Computed values

barium iridium tin nitride (Ba$_2$IrSnN) (P4/mmm) by r2SCAN+rVV10 => Ba 5p PDOS per atom integrated over occupied states 6.0, mean energy of the filled barium 5p states measured from the Fermi level -13.44 eV, Ir 5d PDOS per atom integrated over occupied states 7.6, mean energy of the filled iridium 5d states measured from the Fermi level -2.46 eV, Sn 5s PDOS per atom integrated over occupied states 1.8, mean energy of the filled tin 5s states measured from the Fermi level -6.70 eV
La-Mg-Ag compound LaMg$_2$Ag$_2$ (I4/mmm) by r2SCAN => La 5d PDOS per atom integrated over occupied states 2.4, mean energy of the filled lanthanum 5d states measured from the Fermi level -1.72 eV, La 4f PDOS per atom integrated over occupied states 0.1, mean energy of the filled lanthanum 4f states measured from the Fermi level -1.44 eV, Ag 4d PDOS per atom integrated over occupied states 9.8, mean energy of the filled silver 4d states measured from the Fermi level -5.26 eV